Task: estimate the HSE06 result for a random alloy of WTe1.267Se0.733 (P63/mmc).
Answer: computed band gap 1.37 eV

Q: What does r2SCAN give for Ni14CuGa (Amm2, #38)?
A: The computed band gap is 0.00 eV.